Calculated properties

melt-quenched amorphous Ge0.09Si0.1As0.27Se0.54 by r²SCAN+rVV10 (remark: a learned potential made the glass) → harmonic lattice specific heat CV at 100 K 0.221 J g⁻¹ K⁻¹, harmonic lattice specific heat CV at 150 K 0.269 J g⁻¹ K⁻¹, harmonic lattice specific heat CV at 200 K 0.296 J g⁻¹ K⁻¹, harmonic lattice specific heat CV at 250 K 0.311 J g⁻¹ K⁻¹, harmonic lattice specific heat CV at 300 K 0.320 J g⁻¹ K⁻¹, harmonic lattice specific heat CV at 400 K 0.331 J g⁻¹ K⁻¹